PBEsol+SOC gives Mo2Ta2S3Te5 (P3m1) a magnetic moment per formula unit of 0.45 μB. r²SCAN predicts that SrGeS₂ (P2₁/m) has a total spin moment of 0.00 μB/formula unit. GGA-PBEsol gives Co₂TiSc (P4/mmm) a total spin moment per formula unit of 0.94 μB. r2SCAN+rVV10 predicts that HgMgTe₂ (P4̄m2) has a net magnetic moment of 0.00 μB/formula unit. r2SCAN+rVV10 predicts that ZnCu₂CsGe (P4/nmm) has a total spin moment per formula unit of 0.00 μB. r2SCAN+rVV10 predicts that half-Heusler CuMgSb has a total spin moment of 0.00 μB/formula unit. SOGGA11 predicts that NiIrCo₂ (P4/mmm) (remark: another spin order may be lower) has a total spin moment per formula unit of 4.44 μB. GGA-PBE predicts that YLiSe₂ (P6₃mc) has a magnetic moment of 0.00 μB per formula unit. r²SCAN gives Ti₃MnN₄ (Pm3̄m) a total magnetic moment of 3.54 μB/formula unit. r²SCAN predicts that GaPtRhMn (F4̄3m) (remark: another spin order may be lower) has a total spin moment of 4.96 μB/formula unit. r2SCAN+U gives TiLiO₂ (Fddd) a net magnetic moment of 0.00 μB per formula unit. r2SCAN+U predicts that trinickel bis(orthophosphate) (Ni₃(PO₄)₂) (Cmce) (remark: the magnetic order is undecided) has a net moment of 2.00 μB/formula unit. r2SCAN+rVV10 gives Sr3Sc2O5I2 (Cmcm) a total magnetic moment per formula unit of 0.00 μB. r2SCAN+U gives CrIn₂CoO₆ (P2₁/c) a total spin moment of 3.0 μB per formula unit. r²SCAN gives chalcopyrite cadmium silicon diphosphide a total spin moment of 0.00 μB/formula unit. r2SCAN+rVV10 gives Bi₂Ca₂Ba₂O (I4/mmm) a net magnetic moment of 0.00 μB per formula unit. r²SCAN predicts that PaTe (R-3m) has a total magnetization per formula unit of 0.00 μ_B. r2SCAN+U gives Cu15Fe3Sc16AlTiO38N (Cm) (remark: the magnetic order is undecided) a total spin moment of 5.00 μB/formula unit. r²SCAN predicts that AlMg₃ (Pm3̄m) has a magnetic moment per formula unit of 0.00 μB. r2SCAN+rVV10 predicts that PuH2Cl8 (P-1) has a total spin moment of 2.00 μB/formula unit. r²SCAN predicts that IrPTe (P213) has a magnetic moment of 0.00 μB per formula unit. v2-sregTM gives InNi₂Pu₂ (P4/mbm) (remark: not the ground state) a net moment per formula unit of 10.11 μB. HSE predicts that monoclinic ferric orthophosphate has a magnetic moment of 0.00 μB per formula unit. r²SCAN predicts that ScTi4B6C2 (R-3m) has a magnetic moment per formula unit of 0.00 μB.